Simulation summary

We ran r2SCAN on HfTiZn (space group I4mm) and found that its ωp is 3.92 eV, its RMS Fermi velocity is 3.54 ×10⁵ m/s, its product of resistivity and mean free path is 12.1 ×10⁻¹⁶ Ω m², its lowest plasma frequency ωp is 3.16 eV, its maximum plasma energy ħω_p is 4.25 eV and its ρλ along the most favorable axis is 10.3 ×10⁻¹⁶ Ω m². When C8H6ClN3O (space group P-1) is calculated with r2SCAN+rVV10, the avg. Bader charge (C) is 0.43 e, the avg. Bader charge (H) is 0.18 e, the avg. Bader charge (O) is -1.27 e, the avg. Bader charge (N) is -1.01 e and the avg. Bader charge (Cl) is -0.28 e. When interstitial O in ScVO4 (space group Cmcm) is calculated with r2SCAN with HSE06 band edges, the emission FWHM at room temperature for hole capture in charge state -2 is 0.63 eV. When Cs2RuClBr5 (space group I4mm) is calculated with PBEsol, the bulk modulus B is 12 GPa. When the point defect V_O× (site 2 of 3) in BaSnNb2O8 (space group P-1) (36 atoms per supercell, pure elements as reference) is calculated with HSE06, the energy of formation is 5.5 eV. We ran r2SCAN with HSE06's shift on amorphous Ge30Sb15Se37Te18 (remark: a learned potential made the glass) and found that its refractive index n at λ = 1550 nm is 3.653. When Ti4Si (space group R-3m) is calculated with r2SCAN, the maximum magnetic moment on an individual atom is 0.93 Bohr magnetons, the saturation magnetization is 0.00 T, the absolute spin polarisation at the Fermi level is 0.00 % and the energy advantage of parallel spin alignment over the best alternative arrangement is -17 meV per magnetic atom. We ran r2SCAN+U on Mg2VO2(BO3) (space group Pbam) and found that its conduction-band effective mass along c is 1.9 m_e. When TaMo3Fe8 (space group P3m1) is calculated with r2SCAN, the Ta spin moment magnitude (with SOC) is 0.24 Bohr magnetons, the Fe spin moment magnitude (with SOC) is 2.66 Bohr magnetons and the net spin moment with SOC is 20.84 μB per formula unit. When Ni3Sn4 (100) [C2/m] on CuGaS2 (101) [I-42d] is calculated with r2SCAN+rVV10, the minimum distance across the interface d_min is 2.09 angstrom. When t-Se (temp. 600 K) is calculated with r2SCAN+rVV10, the frequency at 50% cumulative lattice thermal conductivity for 100 nm grains is 43 cm-1 and the frequency at 90% cumulative lattice thermal conductivity for 100 nm grains is 121 cm-1. When K3(B12H12)Br (space group R-3m) is calculated with r2SCAN, the modulus of elasticity in shear is 11.1 GPa, the E is 27.6 GPa, the Poisson's coefficient ν is 0.25, the density is 1.77 g/cm³, the bulk modulus B is 18.2 GPa and the universal anisotropy index (5G_V/GR + KV/KR − 6) is 0.59.